Simulation summary

Task: estimate the r2SCAN+U result for Mn₆TaO₁₂ (space group No. 148).
Answer: average QTAIM charge of Mn 1.87 e, average QTAIM charge of Ta 3.01 e and average QTAIM charge of O -1.19 e

Task: estimate the DFT (r2SCAN) result for Hf₃FeC (space group No. 63).
Answer: average QTAIM charge of Hf 1.33 e, average QTAIM charge of Fe -1.75 e and average QTAIM charge of C -2.24 e

Task: estimate the DFT (r2SCAN) result for ZrPdCuIn (space group No. 216).
Answer: average QTAIM charge of Zr 1.58 e, average QTAIM charge of Pd -1.17 e, average QTAIM charge of Cu -0.52 e and average QTAIM charge of In 0.11 e

Q: What does DFT (r2SCAN) give for BaCaAu2Sn2 (space group P-3m1)?
A: The average QTAIM charge of Ba is 1.31 e, the average QTAIM charge of Ca is 1.38 e, the average QTAIM charge of Au is -1.18 e and the average QTAIM charge of Sn is -0.17 e.

Task: estimate the DFT (r2SCAN) result for NiRu₃As₆P₂ (space group No. 10).
Answer: average QTAIM charge of Ni 0.14 e, average QTAIM charge of Ru 0.09 e, average QTAIM charge of As -0.02 e and average QTAIM charge of P -0.14 e

Q: What does r2SCAN+rVV10 give for K₄PoSe (space group No. 123)?
A: The average QTAIM charge of K is 0.77 e, the average QTAIM charge of Po is -1.51 e and the average QTAIM charge of Se is -1.57 e.

Q: What does DFT (r2SCAN) give for BaPd(SeO₃)₂ (space group No. 15)?
A: The average QTAIM charge of Ba is 1.71 e, the average QTAIM charge of Pd is 0.92 e, the average QTAIM charge of Se is 2.02 e and the average QTAIM charge of O is -1.11 e.

Task: estimate the r2SCAN+rVV10 result for β-silver iodide (space group No. 186).
Answer: average QTAIM charge of Ag 0.34 e and average QTAIM charge of I -0.34 e